First-principles data

PET-OMat-S (machine-learned potential) gives Co2Ni2Pd [R-3m] a conventional cell volume (hexagonal axes) of 178.3 Å³, a number of atoms in the cell of 15 and a volume per atom of 11.89 Å³.

rMS-RPBEl predicts that BaCu2Al [C2/m] has a unit-cell volume (8 atoms) of 186.4 Å³.

r²SCAN predicts that rhombohedral RaRhF6 [R-3m] has a unit-cell volume (hexagonal axes, Z = 3) of 366.8 Å³.

AM05 gives WC-type RuC a unit cell volume (2 atoms) of 19.18 Å³.

AM05 predicts that cubic RbBH4 [F-43m] has a unit cell volume (24 atoms) of 343.7 Å³.

SCAN gives tetragonal NbPt [P4/nmm] a volume of the unit cell (4 atoms) of 66.64 Å³.

PET-OMat-S (machine-learned potential) predicts that HfPd [Cmcm] has a unit cell volume of 149.6 Å³ and a number of atoms in the cell of 8.

r²SCAN predicts that monoclinic PbCd2HgSe4 [C2] has a unit-cell volume of 506.1 Å³, a number of atoms in the cell of 16 and a volume per atom of 31.63 Å³.

MS-PBEl gives trigonal Ti2CuAl3 [P3m1] a volume of the unit cell (Z = 1) of 95.97 Å³.

AM05 gives tetragonal K2ZnSn2Se6 [P4/ncc] a conventional cell volume of 1369 Å³ and a number of formula units Z of 4.

GGA-PBEsol predicts that monoclinic SrW2O6 [C2/m] has a conventional cell volume of 251.0 Å³ and a number of atoms in the cell of 18.

GGA-PBEsol predicts that Co2Cu5Al [R-3m] has a unit cell volume (hexagonal axes, 24 atoms) of 276.1 Å³.

HSE predicts that monoclinic CdIn2Se2Te2 [C2] has a cell volume (Z = 2) of 462.9 Å³ and a volume per atom of 33.06 Å³.

GGA-PBEsol predicts that MnNiPt6 [I4/mmm] has a volume of the unit cell of 226.1 Å³ and a number of atoms in the cell of 16.

r²SCAN predicts that tetragonal Pd5SnSe [P4/mmm] has a cell volume of 116.9 Å³ and a number of atoms in the cell of 7.

mBEEF gives trigonal In4PSb3 [P3m1] a unit cell volume of 261.3 Å³, a number of formula units Z of 1 and a volume per atom of 32.66 Å³.

GGA-PBEsol predicts that Ca3GeP [Pm-3m] has a unit cell volume of 150.5 Å³, a number of atoms in the cell of 5 and a volume per atom of 30.10 Å³.

r²SCAN gives tetragonal Na5CuO2Te [P4/mmm] a unit cell volume (Z = 1) of 183.1 Å³.

GGA-PBEsol gives monoclinic InGa3As3Sb [Pm] a cell volume V of 204.2 Å³ and a number of formula units Z of 1.

LDA gives trigonal PdAg3Au3In5 [P3m1] a unit-cell volume (Z = 1) of 245.1 Å³ and a volume per atom of 20.42 Å³.

r²SCAN gives cubic LaCu [Pm-3m] a cell volume (2 atoms) of 48.58 Å³.

GGA-PBEsol predicts that tetragonal TaCo2Ru [P4/mmm] has a cell volume (Z = 1) of 50.13 Å³.

r2SCAN+rVV10 gives C9H13NO6 [P21] a volume of the conventional unit cell (Z = 2) of 500.0 Å³ and a volume per atom of 8.620 Å³.

r²SCAN predicts that MgGeO3 [P-31c] has a unit cell volume (Z = 4) of 196.4 Å³.